We ran r2SCAN+SOC on Al$_3$Ir$_2$CoZr$_3$ in P$\bar{6}$2m and found that its orbital moments (spins along [210], Co) is 0.043 μB.

When Au$_2$PdFe in P4/mmm is calculated with r2SCAN+SOC, the orbital moments (spins along c, Au) is 0.023 μB and the orbital moments (spins along [110], Au) is 0.034 μB.